Computed values

## Mn2Pb [Cmcm]
r²SCAN results
conventional cell volume: 232.9 Å³
number of atoms in the cell: 12
volume per atom: 19.41 Å³

## Ca6Mg2CuAg3 [I4mm]
PET-OMat-S (machine-learned potential) results
conventional cell volume (24 atoms): 649.3 Å³
volume per atom: 27.06 Å³

## W3Rh2Pt [P4/mmm]
r²SCAN results
conventional cell volume: 89.02 Å³
number of formula units Z: 1

## Cs2NaLaP2 [P-4m2]
r²SCAN results
conventional cell volume (Z = 1): 208.2 Å³
volume per atom: 34.70 Å³

## mitrofanovite Pt3Te4 [R-3m]
r2SCAN+rVV10 results
conventional cell volume (hexagonal axes, 21 atoms): 499.7 Å³

## TiTeF8 [I-42m]
r2SCAN+rVV10 results
conventional cell volume: 300.2 Å³
number of formula units Z: 2

## RbEuGeS4 [P21]
r2SCAN+rVV10 results
conventional cell volume (14 atoms): 373.8 Å³

## CaCoNiSi2 [P42/mmc]
SevenNet-0 (machine-learned potential) results
conventional cell volume (Z = 2): 151.6 Å³

## CuBiSe2 [R3m]
SevenNet-0 (machine-learned potential) results
conventional cell volume (hexagonal axes): 335.9 Å³
number of atoms in the cell: 12

## delafossite AgScO2 [R-3m]
r2SCANh results
conventional cell volume (hexagonal axes, Z = 3): 164.9 Å³

## Si2ON2 [Cmc21]
PBE0 results
conventional cell volume (20 atoms): 237.8 Å³

## ZrTaSTe3 [P3m1]
rev-vdW-DF2 results
conventional cell volume: 158.5 Å³
number of formula units Z: 1
volume per atom: 26.42 Å³

## LaAcAl2O6 [Fm-3m]
r²SCAN results
conventional cell volume: 448.0 Å³
number of formula units Z: 4

## ZrPt3Ge2Si2 [Pm]
MACE-MPA-0 (machine-learned potential) results
conventional cell volume (Z = 1): 139.5 Å³

## CoAlSi [F-43m]
MACE-MPA-0 (machine-learned potential) results
conventional cell volume: 166.6 Å³
number of formula units Z: 4

## Sn5Se6 [R-3m]
r2SCAN+rVV10 results
conventional cell volume (hexagonal axes): 877.3 Å³
number of formula units Z: 3